DFT results

Q: What does HSE06+SOC give for electrons in Li2CdSiO4 (Pmn21)?
A: The thermopower at 300 K for a doping level of 1e+18 cm⁻³ is -386 μV/K, the thermopower at 300 K for a doping level of 1e+19 cm⁻³ is -198 μV/K and the thermopower at 300 K for a doping level of 1e+20 cm⁻³ is -61 μV/K.